crystal & space group & functional & result \\
\hline
Fe6IrGe & R-3m & r2SCAN & energy above hull 38 meV/atom; cohesive energy 4.96 eV/atom; states at Fermi level 0.63 per eV per atom; unenhanced Sommerfeld coefficient 11.84 mJ/(mol K²); density 9.96 g/cm³; formation energy with spin-orbit coupling -0.082 eV/atom \\
Cd3BeTe4 & I-42m & r2SCAN+rVV10, harmonic & ratio of the lowest phonon gap's upper edge to its lower (1 if there is no gap) by r2SCAN 2.4; zero-point energy by r2SCAN 26.4 meV per atom; vibrational entropy at 298 K by r2SCAN 336.8 J/(mol K) \\
Ca6Ag3N & P2_1/c & r2SCAN & energy above hull 68 meV/atom; cohesive energy 2.99 eV/atom; states at Fermi level 0.46 per eV per atom; unenhanced Sommerfeld coefficient 10.8 mJ/(mol K²); density 3.56 g/cm³ \\
phenakite-type Be2GeO4 & - & a learned potential, quasi-harmonic to first order, at constant pressure, on a structure that the potential relaxed and DFT didn't & heat capacity at constant pressure at 300 K by a learned potential 102.2 J/(mol K) \\
VPd4Cu & Pmmm & r2SCAN & energy above hull 32 meV/atom; cohesive energy 4.36 eV/atom; states at Fermi level 0.57 per eV per atom; unenhanced Sommerfeld coefficient 8.10 mJ/(mol K²); density 10.56 g/cm³ \\
Y2Tl2Te3S & Cm & PBEsol & mean linear thermal expansion coefficient at 300 K 17.92 10⁻⁶/K; mean Grüneisen parameter at 300 K 1.492; heat capacity at constant pressure at 300 K 198.96 J/(mol K); entropy at 298.15 K 378.24 J/(mol K) \\
TiCoRuSn & F-43m & r2SCAN & energy above hull 67 meV/atom; cohesive energy 5.19 eV/atom; states at Fermi level 0.37 per eV per atom; unenhanced Sommerfeld coefficient 3.48 mJ/(mol K²); density 9.16 g/cm³; formation energy with spin-orbit coupling -0.441 eV/atom \\
SrRu2O6 & P-31m & PBEsol+DMFT & electronic heat capacity coefficient γ 9.360 mJ/(mol K²) \\